[PET-OMat-S (machine-learned potential)] rock salt strontium selenide (Fm-3m): volume of the unit cell (8 atoms) = 250.6 Å³
[PET-OMAD-S (machine-learned potential)] KNa3Br4 (Pm-3m): volume of the unit cell (8 atoms) = 230.4 Å³
[DFT (r2SCAN)] V3TaB6 (Amm2): volume of the unit cell = 174.6 Å³, number of formula units Z = 2, volume per atom = 8.730 Å³
[DFT (r2SCAN)] Bi4S2SeTe3 (Imm2): volume of the unit cell = 622.6 Å³, number of formula units Z = 2
[r²SCAN+rVV10] In2Se3 (indium(III) selenide) (I4_1/amd): volume of the unit cell (80 atoms) = 2171 Å³, volume per atom = 27.14 Å³
[MACE-MPA-0 (machine-learned potential)] Li5AsO5 (C2/m): volume of the unit cell (Z = 2) = 203.2 Å³
[DFT (r2SCAN)] RhErGe (Pnma): volume of the unit cell (Z = 4) = 218.4 Å³
[DFT (r2SCAN)] Sn5SSe2Te2 (R3m): volume of the unit cell (hexagonal axes, 30 atoms) = 874.5 Å³
[DFT (PBEsol)] Ga2In2S2TeSe (Pm): volume of the unit cell = 194.3 Å³, number of formula units Z = 1
[DFT (PBEsol)] HfPdCuIn (F-43m): volume of the unit cell (Z = 4) = 264.5 Å³
[hybrid DFT (HSE06)] GeO (P212121): volume of the unit cell = 252.3 Å³, number of formula units Z = 8
[r²SCAN+U] CuV2O6 (P-1): volume of the unit cell (Z = 1) = 109.5 Å³
[PET-OMAD-S (machine-learned potential)] AuAg3Mg4Sb4 (P-43m): volume of the unit cell (Z = 1) = 270.6 Å³
[DFT (r2SCAN)] Rh5ZrSc2Ge2 (P4/mbm): volume of the unit cell (Z = 2) = 325.4 Å³, volume per atom = 16.27 Å³
[PET-OMAD-S (machine-learned potential)] TiZrVN3 (I4mm): volume of the unit cell (12 atoms) = 120.1 Å³, volume per atom = 10.01 Å³
[DFT (r2SCAN)] Y2GaN3 (C2/c): volume of the unit cell = 650.9 Å³, number of formula units Z = 8